First-principles data

Within r2SCAN+rVV10 and r2SCAN, monoclinic As₂O₃ in P2₁ (remark: signs depend on the cell's orientation) is found to have a piezoelectric stress constant (e34) of 0.00 C/m2 and a piezoelectric stress constant (e36) of -0.04 C/m2.
4H-AlN was studied in DFT (r2SCAN) (remark: signs depend on the cell's orientation), where its piezoelectric stress constant (e15) equals 0.30 C/m2, its piezoelectric stress constant (e31) equals 0.43 C/m2 and its piezoelectric stress constant (e33) equals -0.99 C/m2.
orthorhombic VGaO₄ in Pnc2 was studied in DFT (r2SCAN) (remark: signs depend on the cell's orientation), where its piezoelectric stress constant (e15) equals -0.34 C/m2, its piezoelectric stress constant (e24) equals 4.44 C/m2, its piezoelectric stress constant (e31) equals 0.95 C/m2, its piezoelectric stress constant (e32) equals 0.60 C/m2 and its piezoelectric stress constant (e33) equals 1.29 C/m2.
orthorhombic In₄AsP₃ in Amm2 was studied in r2SCAN+rVV10 and r2SCAN (remark: signs depend on the cell's orientation), where its piezoelectric stress constant (e15) equals -0.01 C/m2, its piezoelectric stress constant (e24) equals 0.01 C/m2, its piezoelectric stress constant (e31) equals -0.01 C/m2, its piezoelectric stress constant (e32) equals 0.01 C/m2 and its piezoelectric stress constant (e33) equals 0.00 C/m2.
Within r2SCAN+rVV10 and r2SCAN, orthorhombic SnSr₃Se₄ in Pmm2 (remark: signs depend on the cell's orientation) is found to have a piezoelectric stress constant (e15) of 1.01 C/m2, a piezoelectric stress constant (e24) of -0.04 C/m2, a piezoelectric stress constant (e31) of 0.11 C/m2, a piezoelectric stress constant (e32) of 0.11 C/m2 and a piezoelectric stress constant (e33) of 0.57 C/m2.
Within DFT (r2SCAN), YScV2O8 in I-4m2 (remark: signs depend on the cell's orientation) is found to have a piezoelectric stress constant (e15) of -0.01 C/m2 and a piezoelectric stress constant (e31) of -0.44 C/m2.
monoclinic VBiO₄ in C2 was studied in DFT (r2SCAN) (remark: signs depend on the cell's orientation), where its piezoelectric stress constant (e34) equals 0.96 C/m2 and its piezoelectric stress constant (e36) equals -0.35 C/m2.
triclinic AlInZnTe₃Se in P1 was studied in r2SCAN+rVV10 and r2SCAN (remark: signs depend on the cell's orientation), where its piezoelectric stress constant (e31) equals 0.00 C/m2, its piezoelectric stress constant (e32) equals 0.00 C/m2, its piezoelectric stress constant (e33) equals 0.01 C/m2, its piezoelectric stress constant (e34) equals -0.01 C/m2, its piezoelectric stress constant (e35) equals 0.01 C/m2 and its piezoelectric stress constant (e36) equals -0.11 C/m2.
Within DFT (r2SCAN), cubic Sr₃GeO₅ in P-43m (remark: signs depend on the cell's orientation) is found to have a piezoelectric stress constant (e14) of 0.73 C/m2.
Within DFT (r2SCAN), BaSrAg2S2F2 in P4mm (remark: signs depend on the cell's orientation) is found to have a piezoelectric stress constant (e15) of -0.26 C/m2, a piezoelectric stress constant (e31) of -0.18 C/m2 and a piezoelectric stress constant (e33) of 0.00 C/m2.
Within r2SCAN+U, tetragonal CoAsO₄ in I4₁md (remark: signs depend on the cell's orientation) is found to have a piezoelectric stress constant (e15) of -0.38 C/m2, a piezoelectric stress constant (e31) of 0.03 C/m2 and a piezoelectric stress constant (e33) of -0.06 C/m2.
GaSb3(PO4)6 in R3 was studied in DFT (r2SCAN) (remark: signs depend on the cell's orientation), where its piezoelectric stress constant (e11) equals 0.01 C/m2, its piezoelectric stress constant (e14) equals 0.00 C/m2, its piezoelectric stress constant (e15) equals -0.04 C/m2, its piezoelectric stress constant (e22) equals -0.02 C/m2, its piezoelectric stress constant (e31) equals -0.06 C/m2 and its piezoelectric stress constant (e33) equals -0.07 C/m2.
Within DFT (r2SCAN), orthorhombic AlYSr₂S₅ in Cmc2₁ (remark: signs depend on the cell's orientation) is found to have a piezoelectric stress constant (e15) of 0.11 C/m2, a piezoelectric stress constant (e24) of 0.05 C/m2, a piezoelectric stress constant (e31) of 0.01 C/m2, a piezoelectric stress constant (e32) of 0.21 C/m2 and a piezoelectric stress constant (e33) of 0.01 C/m2.
monoclinic Sn₂BaO₃ in C2 was studied in DFT (r2SCAN) (remark: signs depend on the cell's orientation), where its piezoelectric stress constant (e34) equals 0.16 C/m2 and its piezoelectric stress constant (e36) equals 0.00 C/m2.
monoclinic ScCuAs₂O₇ in C2 was studied in DFT (r2SCAN) (remark: signs depend on the cell's orientation), where its piezoelectric stress constant (e14) equals -1.08 C/m2, its piezoelectric stress constant (e16) equals -0.37 C/m2, its piezoelectric stress constant (e21) equals 0.14 C/m2, its piezoelectric stress constant (e22) equals 0.14 C/m2, its piezoelectric stress constant (e23) equals 0.32 C/m2 and its piezoelectric stress constant (e25) equals 0.29 C/m2.
Within r2SCAN+rVV10 and r2SCAN, tetragonal Al₂MgTe₄ in I-42m (remark: signs depend on the cell's orientation) is found to have a piezoelectric stress constant (e14) of -0.10 C/m2 and a piezoelectric stress constant (e36) of -0.13 C/m2.